First-principles data

At the r2SCAN meta-GGA level, Ge2Ir2Sr (space group I4/mmm) shows a unit cell volume of 190.4 Å³ and a number of atoms in the cell of 10.
At the PET-OMAD-S (machine-learned potential) level, rock-salt germanium monosulfide shows a unit cell volume of 152.3 Å³, a number of atoms in the cell of 8 and a volume per atom of 19.04 Å³.
According to r2SCAN meta-GGA, HfTiRh2Sb2 (space group Pm) has a unit cell volume (24 atoms) of 474.0 Å³ and a volume per atom of 19.75 Å³.
At the GGA-PBEsol level, Cu2F2SSeSr2 (space group P4mm) shows a unit cell volume of 135.3 Å³ and a number of formula units Z of 1.
According to r2SCAN meta-GGA, thallium(I) iodate (TlIO3) (space group R3m) has a unit cell volume (hexagonal axes, Z = 3) of 278.2 Å³.
At the PET-OMat-S+D3(BJ) (machine-learned potential) level, Cd6S3Te2Se (space group P31m) shows a unit cell volume (Z = 1) of 345.2 Å³.
According to MACE-MPA-0 (machine-learned potential), AlBiMg2O6 (space group R3) has a unit cell volume (hexagonal axes, 30 atoms) of 332.4 Å³.
According to GGA-PBE, CaF6Ge2 (space group P42/m) has a unit cell volume (18 atoms) of 466.4 Å³.